Computed values

Q: What does learned potential, on a structure that it relaxed and DFT didn't give for IrCo$_{3}$Ge$_{3}$Sb$_{6}$Se$_{3}$(02-21) surface [R-3]?
A: The adsorption energy of H by a learned potential, on a structure that it relaxed and DFT didn't is -0.16 eV.